Compound & Symmetry & System & Method & Result \\
\hline
CdCl2-type CdBr2 & R-3m & at 2 GPa & PBE+D3(BJ) & frequency of the lowest Γ-point optical mode (negative values denote imaginary frequencies) 84.71 cm^-1; directionally averaged lattice thermal conductivity κ$_L$ at room temperature 2.262 W/m·K; basal-plane (⊥ c) lattice thermal conductivity at room temperature 2.641 W/m·K; κ$_l$,avg (300 K, no isotope scattering) 2.272 W/m·K \\
NbMo$_3$ & P4/mmm & - & PET-OMat-S (machine-learned potential) & frequency of the lowest Γ-point optical mode (negative values denote imaginary frequencies) 157.2 cm^-1 \\